According to r²SCAN, orthorhombic LaSiO (Cmcm) has a total magnetic moment per formula unit of 0.00 μB.
At the GGA-PBE level, orthorhombic HFeO2 (Pnma) (remark: other calculations of this phase find no net moment) shows a total magnetic moment per formula unit of 1.0 μB.
At the GGA-PBEsol level, orthorhombic HfFe3Al2 (Cmmm) (remark: another spin order may be lower) shows a total magnetic moment per formula unit of 1.31 μB.
According to r²SCAN+U, Ca3Mn2O7 (Cmc21) has a total magnetic moment per formula unit of 0.00 μB.
According to r²SCAN, triclinic Ca3Co3N5 (P-1) has a total magnetic moment per formula unit of 0.00 μB.
At the GGA-PBEsol level, LiOsF6 (R-3) (remark: other calculations of this phase find no net moment) shows a total magnetic moment per formula unit of 3.00 μB.
At the r²SCAN+rVV10 level, Cs2La2PaS6 (C2/m) shows a total magnetic moment per formula unit of 1.00 μB.
At the rVV10 level, VTe2 (P-3m1) (remark: other calculations of this phase find no net moment) shows a total magnetic moment per formula unit of 1.18 μB.
At the r²SCAN+rVV10 level, TlTcO4 (P21/c) shows a total magnetic moment per formula unit of 0.00 μB.
At the r²SCAN level, triclinic Na3H5Se4O16 (P-1) shows a total magnetic moment per formula unit of 0.00 μB.
At the r²SCAN level, Fe4Co (I4/m) shows a total magnetic moment per formula unit of 12.44 μB.
At the LDA level, triclinic LiSrCuCl3F3 (P1) (remark: not the ground state) shows a total magnetic moment per formula unit of 1.73 μB.
At the r²SCAN level, orthorhombic Ce2PuN3 (Immm) shows a total magnetic moment per formula unit of 0.00 μB.
According to PBE0, rhombohedral Ba3La4O9 (R3) has a total magnetic moment per formula unit of 0.00 μB.
According to HSE06+D3, monoclinic MgSnF4 (C2) has a total magnetic moment per formula unit of 0.00 μB.
At the r²SCAN+U level, monoclinic Na2CePuBr8 (P2/m) shows a total magnetic moment per formula unit of 0.00 μB.
At the r²SCAN+rVV10 level, orthorhombic Sr3In4Pb (Cmcm) shows a total magnetic moment per formula unit of 0.00 μB.
At the r²SCAN+rVV10 level, cubic Mg4Nb6O19 (I23) shows a total magnetic moment per formula unit of 0.00 μB.
At the GGA-PBEsol level, cubic MgCuGe (F-43m) shows a total magnetic moment per formula unit of 0.00 μB.
At the r²SCAN+rVV10 level, rhombohedral Li4Cd5Bi5 (R3m) shows a total magnetic moment per formula unit of 0.00 μB.
According to r²SCAN+rVV10, rock salt cadmium selenide has a total magnetic moment per formula unit of 0.00 μB.
According to r²SCANh, rhombohedral SrCdAsH (R-3m) has a total magnetic moment per formula unit of 0.00 μB.
According to GGA-PBEsol, hexagonal Lu2InC (P6_3/mmc) has a total magnetic moment per formula unit of 0.00 μB.
At the r²SCAN level, trigonal lanthanum oxyselenide (La2O2Se) (P-3m1) shows a total magnetic moment per formula unit of 0.00 μB.